Computed values

We ran r²SCAN+rVV10 on the 99Ru Mössbauer spectrum of Ta₃RuSe₈ (Imm2) and found that its isomer shift against Ru metal (Ru) is -0.55 mm/s, its quadrupole coupling (Ru) is -0.21 mm/s, its field gradient Vzz (Ru) is -2.74 ×10²¹ V/m² and its field gradient's asymmetry (Ru) is 0.76.
We ran r²SCAN+U shifted to the HSE06 gap on NiRaO₂ (Cmcm) and found that its refractive index at long wavelengths is 2.12, its electronic permittivity is 4.51, its refractive index at 589 nm is 2.22, its birefringence at long wavelengths is 0.189, its birefringence at 589 nm is 0.271 and its onset of direct absorption at 1 per μm is 2.70 eV.
We ran DFT (r2SCAN) on Sn₃RhMg (C2/m) and found that its nearest neighbours (Rh–Sn) is 2.64 Å and its nearest neighbours (Mg–Rh) is 2.65 Å.
We ran r²SCAN with HSE06 band edges on a magnesium vacancy in Mg₃CaSiN₄ (I4₁/a) (16f site at (0.02, 0.09, 0.06)) and found that its emission width at 300 K (electron capture at charge -1) is 0.54 eV.